WMo2VS8 [Pm] was studied in r²SCAN+D3(BJ), where its cell volume (12 atoms) equals 214.1 Å³.